With r2SCAN, we obtain for Cu2MoO5 [C2/m, no. 12] a magnetic moment of 0.00 μ_B/atom. Calculations on Li2NpSnCl8 [P-1] with r2SCAN+rVV10 yield a magnetic moment of 0.25 μ_B/atom. With r2SCAN, we obtain for Mg2Cu3Zn [R-3m, no. 166] a magnetic moment of 0.00 μ_B/atom. Calculations on Fr2U3Se8 [C2/m, no. 12] with r2SCAN+rVV10 yield a magnetic moment of 0.15 μ_B/atom.